DFT results

Crystal; Space group; System; Method; Remark; Result
Hf2Ni6Pt; C2/m; interstitial H; r²SCAN; -; "binding energy of one added H atom 0.30 eV; volume that one added H atom takes up 1.7 Å³; change of the cell's net moment with one H atom added 0.00 μB"
C8H10ClN3O2; P-1, no. 2; -; r²SCAN+rVV10; -; "mean Bader basin volume (C) 8.8 Å³; mean Bader basin volume (H) 4.2 Å³; mean Bader basin volume (O) 17.5 Å³; mean Bader basin volume (N) 14.8 Å³; mean Bader basin volume (Cl) 36.1 Å³"
SrCuInS3; P2_1/m, no. 11; Vac_S center, site 2e, (x, y, z) = (0.78, 0.25, 0.47), μ limit with the lowest defect E_form; r²SCAN with HSE06 band edges; -; "formation energy with Fermi level at valence band top (charge +2) 0.63 eV; formation energy with Fermi level at valence band top (charge 0) 1.71 eV; formation energy with Fermi level at valence band top (charge -1) 3.52 eV; formation energy with Fermi level at valence band top (charge -2) 5.63 eV"
C14H12ClN5; P-1, no. 2; -; r²SCAN+rVV10; -; "elastic constant (C24) -1.7 GPa; elastic constant (C25) -0.5 GPa; elastic constant (C26) -2.9 GPa; elastic constant (C34) -5.8 GPa; elastic constant (C35) 6.6 GPa; elastic constant (C36) -4.1 GPa"
Ba3UN4; Fmm2, no. 42; -; r²SCAN; -; "nearest neighbours (U–N) 2.02 Å; nearest neighbours (Ba–N) 2.79 Å"
Zr5TaN5H2; R3m, no. 160; -; r²SCAN; -; "density 8.18 g/cm³; energy above competing phases 59 meV/atom; cohesive energy 6.50 eV/atom; states at Fermi level 0.32 per eV per atom"
Li4Ce3Ge4(011) surface; Immm, no. 71; LiCe termination above Ge; r²SCAN; -; tensile surface stress averaged over directions 0.7 N/m
HfTi2Ni2Pd2As4; Pm, no. 6; -; r²SCAN; -; "states at the Fermi level per eV per atom of its element (Hf 5d) 0.12; states at the Fermi level per eV per atom of its element (Ti 3d) 0.30; states at the Fermi level per eV per atom of its element (Ni 3d) 0.13; states at the Fermi level per eV per atom of its element (Pd 4d) 0.065; states at the Fermi level per eV per atom of its element (As 4s) 0.003; states at the Fermi level per eV per atom of its element (As 4p) 0.057"
TaCoNi4; P6/mmm; -; r²SCAN+SOC; -; "orbital moments (spins along c, Ta) -0.008 μB; orbital moments (spins along c, Ni) 0.004 μB; orbital moments (spins along a, Co) 0.054 μB; orbital moments (spins along a, Ni) 0.002 μB"
Pnma NiGe(011) on Fm-3m TbAs(100); -; -; r²SCAN+rVV10; -; "work of separation 1.30 J/m²; shortest distance across 2.43 Å; contact potential 0.86 eV"
MgInSn2Se5; Cmc21; -; r²SCAN+rVV10; -; "nearest neighbours (In–Se) 2.53 Å; nearest neighbours (Sn–Se) 2.63 Å; nearest neighbours (Mg–Se) 2.74 Å"
C6H10BrNPbS2; P-1, no. 2; -; HSE06+D3; doubtful; hole mass (harmonic mean over directions) 2.433 m_e
Sc2ZrZn9; R-3m; -; r²SCAN; -; "electrons per atom (filled shells, Sc 3d) 2.2; band centre from the Fermi level (filled shells, Sc 3d) -1.44 eV; electrons per atom (filled shells, Zr 4d) 3.7; band centre from the Fermi level (filled shells, Zr 4d) -1.62 eV; electrons per atom (filled shells, Zn 3d) 10; band centre from the Fermi level (filled shells, Zn 3d) -7.60 eV"
CaTe2O5; Pbcn, no. 60; T = 300 K; r²SCAN; -; "frequency below which heat is carried (50%) 39 cm-1; frequency below which heat is carried (90%) 226 cm-1"
Li2AuGe; F-43m, no. 216; -; r²SCAN; -; bulk modulus 72 GPa
Mg3V2O8; R-3m, no. 166; -; HSE; -; volume 11 Å³ per atom